Task: estimate the r2SCAN result for Ag₃Sb deposited on ZnO(000-1).
Answer: specific interfacial energy 1.05 J/m²

Q: What does r2SCAN give for Zr₂Ga deposited on Ge(001)?
A: The specific interfacial energy is -0.41 J/m².

Task: estimate the r2SCAN result for ScRh₃ deposited on Si(001).
Answer: specific interfacial energy -1.38 J/m²

Task: estimate the r2SCAN result for LaH₂ deposited on AlN(0001).
Answer: specific interfacial energy 1.25 J/m²

Task: estimate the r2SCAN result for MgAu deposited on GaAs(110).
Answer: specific interfacial energy 0.73 J/m²

Task: estimate the r2SCAN result for CoSi₂ deposited on ZnSe(001).
Answer: specific interfacial energy 1.56 J/m²

Task: estimate the r2SCAN result for ZrNi deposited on InAlP₂(001).
Answer: specific interfacial energy -0.80 J/m²

Q: What does r2SCAN give for Ag deposited on BeTe(110)?
A: The specific interfacial energy is 0.78 J/m².

Task: estimate the r2SCAN result for Ru deposited on AlN(000-1).
Answer: specific interfacial energy 2.92 J/m²

Task: estimate the r2SCAN result for Y₅Si₃ deposited on InAs(001).
Answer: specific interfacial energy -0.94 J/m²

Task: estimate the r2SCAN result for Pd deposited on AlGaAs₂(110).
Answer: specific interfacial energy -2.10 J/m²

Q: What does r2SCAN give for Hf₂Si deposited on Si(111), with segregated Cl?
A: The specific interfacial energy is 0.77 J/m².

Q: What does r2SCAN give for V deposited on ZnO(000-1)?
A: The specific interfacial energy is -2.89 J/m².

Task: estimate the r2SCAN result for HfSi₂ deposited on Si(111).
Answer: specific interfacial energy 1.24 J/m²

Task: estimate the r2SCAN result for LaSe deposited on 6H-SiC(0001).
Answer: specific interfacial energy 1.96 J/m²

Task: estimate the r2SCAN result for CrB deposited on InP(001).
Answer: specific interfacial energy 1.64 J/m²